DFT results

Mg8RhBi2 [C2/m] by r2SCAN -> R(450 nm) 58 %, R(550 nm) 59 %, R(633 nm) 56 %, R(650 nm) 55 %
tetragonal BaCaRh2N2 [No. 115] by r2SCAN -> R(450 nm) 44 %, R(550 nm) 37 %, R(633 nm) 52 %, R(650 nm) 53 %
monoclinic Cu2Au2Ga [No. 15] by r2SCAN -> R(450 nm) 56 %, R(550 nm) 69 %, R(633 nm) 78 %, R(650 nm) 79 %
orthorhombic AuBi [No. 63] by r2SCAN -> R(450 nm) 63 %, R(550 nm) 67 %, R(633 nm) 69 %, R(650 nm) 70 %
hexagonal Ho5Tl3 [No. 193] by r2SCAN -> R(450 nm) 46 %, R(550 nm) 56 %, R(633 nm) 51 %, R(650 nm) 51 %
cubic NpTe [No. 221] by r2SCAN+rVV10 -> R(450 nm) 35 %, R(550 nm) 33 %, R(633 nm) 31 %, R(650 nm) 31 %
orthorhombic Ca2Zn5In [No. 63] by r2SCAN -> R(450 nm) 55 %, R(550 nm) 67 %, R(633 nm) 69 %, R(650 nm) 70 %
cubic CaAgAu4 [No. 216] by r2SCAN -> R(450 nm) 61 %, R(550 nm) 54 %, R(633 nm) 62 %, R(650 nm) 65 %
trigonal Hf10Ga6N [No. 162] by r2SCAN -> R(450 nm) 42 %, R(550 nm) 49 %, R(633 nm) 48 %, R(650 nm) 48 %
orthorhombic ScZnGaSi [No. 47] by r2SCAN -> R(450 nm) 64 %, R(550 nm) 66 %, R(633 nm) 64 %, R(650 nm) 64 %
hexagonal Ni3ZnB [No. 194] by r2SCAN -> R(450 nm) 32 %, R(550 nm) 53 %, R(633 nm) 64 %, R(650 nm) 64 %
tetragonal CaSc2Ni2 [No. 127] by r2SCAN -> R(450 nm) 48 %, R(550 nm) 51 %, R(633 nm) 51 %, R(650 nm) 51 %
tetragonal HfTiSi2As2 [No. 99] by r2SCAN -> R(450 nm) 52 %, R(550 nm) 46 %, R(633 nm) 45 %, R(650 nm) 45 %
tetragonal MgPt2Zn2 [No. 127] by r2SCAN -> R(450 nm) 52 %, R(550 nm) 55 %, R(633 nm) 57 %, R(650 nm) 57 %
monoclinic Ba2Pd6GaSn [No. 12] by r2SCAN -> R(450 nm) 55 %, R(550 nm) 52 %, R(633 nm) 50 %, R(650 nm) 49 %
orthorhombic NbRuSi [No. 46] by r2SCAN -> R(450 nm) 54 %, R(550 nm) 57 %, R(633 nm) 57 %, R(650 nm) 56 %
hexagonal Ca2Mg3Zn3Ge3 [No. 189] by r2SCAN -> R(450 nm) 58 %, R(550 nm) 47 %, R(633 nm) 43 %, R(650 nm) 42 %
AgGaAl5 [P4/mmm] by r2SCAN -> R(450 nm) 83 %, R(550 nm) 82 %, R(633 nm) 80 %, R(650 nm) 80 %
rhombohedral La2Am [No. 166] by r2SCAN -> R(450 nm) 63 %, R(550 nm) 64 %, R(633 nm) 64 %, R(650 nm) 64 %
orthorhombic BaRhBiSb [No. 63] by r2SCAN+rVV10 -> R(450 nm) 41 %, R(550 nm) 48 %, R(633 nm) 46 %, R(650 nm) 46 %
monoclinic Mg2Ag5Ga5 [No. 12] by r2SCAN -> R(450 nm) 76 %, R(550 nm) 77 %, R(633 nm) 77 %, R(650 nm) 78 %
monoclinic La8Zn2Al [No. 12] by r2SCAN -> R(450 nm) 67 %, R(550 nm) 67 %, R(633 nm) 67 %, R(650 nm) 67 %
rhombohedral Ca3HfNb3N8 [No. 166] by r2SCAN -> R(450 nm) 38 %, R(550 nm) 33 %, R(633 nm) 26 %, R(650 nm) 25 %
tetragonal Co2TaAl [No. 123] by r2SCAN -> R(450 nm) 48 %, R(550 nm) 48 %, R(633 nm) 45 %, R(650 nm) 44 %
orthorhombic LaRh2Ge [No. 63] by r2SCAN -> R(450 nm) 51 %, R(550 nm) 52 %, R(633 nm) 52 %, R(650 nm) 53 %
orthorhombic W2MoAl [No. 40] by r2SCAN -> R(450 nm) 55 %, R(550 nm) 58 %, R(633 nm) 57 %, R(650 nm) 57 %
trigonal BaMgAg2In2 [No. 164] by r2SCAN -> R(450 nm) 60 %, R(550 nm) 49 %, R(633 nm) 54 %, R(650 nm) 55 %
K3Os2P3 [P21/m] by r2SCAN -> R(450 nm) 27 %, R(550 nm) 26 %, R(633 nm) 25 %, R(650 nm) 26 %
tetragonal CrPt6Ga [No. 123] by r2SCAN -> R(450 nm) 62 %, R(550 nm) 59 %, R(633 nm) 61 %, R(650 nm) 61 %
Y6ZnSe5 [C2/m] by r2SCAN -> R(450 nm) 28 %, R(550 nm) 35 %, R(633 nm) 39 %, R(650 nm) 40 %
tetragonal CaAgZnSn2 [No. 119] by r2SCAN -> R(450 nm) 57 %, R(550 nm) 49 %, R(633 nm) 48 %, R(650 nm) 47 %
La2Cu2Ga [Cmmm] by r2SCAN -> R(450 nm) 55 %, R(550 nm) 59 %, R(633 nm) 57 %, R(650 nm) 57 %